First-principles data

Se vacancy in Ag2MgSnSe4 (I-4) was studied in r2SCAN+rVV10 with HSE06 band edges (remark: further charges may be stable), where its E(2+/+) - E_VBM equals 0.24 eV, its E_CBM - E(2+/+) equals 1.06 eV, its E(+/0) - E_VBM equals 0.26 eV and its E_CBM - E(+/0) equals 1.05 eV.
Within PET-OMat-S (machine-learned potential), hexagonal N1 Os2 (No. 194) is found to have a frequency of the lowest Γ-point optical mode (negative values denote imaginary frequencies) of -34.87 cm^-1.